Task: estimate the LDA+U result for post-perovskite MnGeO3 (remark: not the ground state).
Answer: total magnetization per formula unit 5.0 Bohr magnetons

Q: What does r2SCAN+rVV10 give for Cu2MgIn2S5 (Cm, no. 8)?
A: The net magnetic moment is 0.00 μB per formula unit.

Task: estimate the DFT-PBEsol result for NbCr2C2 (P-3m1).
Answer: net moment 0.00 μB/formula unit

Q: What does revTPSS give for CoIn (P6/mmm, no. 191)?
A: The net magnetic moment is 0.00 μB/formula unit.

Task: estimate the DFT-PBE result for YRh8 (I4/mmm, no. 139).
Answer: magnetic moment per formula unit 0.00 μB

Task: estimate the r2SCAN+rVV10 result for Y5GeTe4 (I4/m, no. 87).
Answer: total spin moment 0.00 μB/formula unit

Task: estimate the DFT (r2SCAN) result for Rb5ZnGeBr3 (P-4m2, no. 115).
Answer: M_tot 0.00 μB per formula unit

Q: What does DFT-PBEsol give for LiNbB4 (Immm, no. 71)?
A: The magnetic moment per formula unit is 0.00 μB.

Task: estimate the DFT-PBE result for Al2VO4 (Imma, no. 74).
Answer: total spin moment 3.00 μB per formula unit

Task: estimate the hybrid DFT (HSE06) result for MnBO3 (C2/c).
Answer: magnetic moment per formula unit 0.00 μB

Q: What does PBE0 give for Eu3Sb4S9 (Pnma, no. 62)?
A: The magnetic moment is 21.00 μB per formula unit.

Q: What does DFT (r2SCAN) give for La4N (Pm-3m, no. 221) (remark: the magnetic order is undecided)?
A: The net magnetic moment is 0.00 μB per formula unit.

Q: What does DFT (r2SCAN) give for Na2CoSn2O6 (Fdd2) (remark: another spin order may be lower)?
A: The net magnetic moment is 3.00 μB per formula unit.

Q: What does PBE+U give for SrGeCrNbO6 (F-43m) (remark: another spin order may be lower)?
A: The magnetic moment is 3.0 μB per formula unit.

Q: What does r2SCANh give for Ag16BiGa7Al8S32 (I-4, no. 82)?
A: The M_tot is 0.00 μB per formula unit.

Task: estimate the DFT-PBEsol result for Co3Ni3Ru2 (Pmmm, no. 47) (remark: another spin order may be lower).
Answer: magnetic moment per formula unit 2.52 μB